DFT results

[r2SCAN] quadruple perovskite AgCu3V4O12: highest nuclear quadrupole resonance frequency of oxygen = 0.518 MHz
[r2SCAN] ZnAlBS4 (I-4): highest nuclear quadrupole resonance frequency of sulfur = 9.97 MHz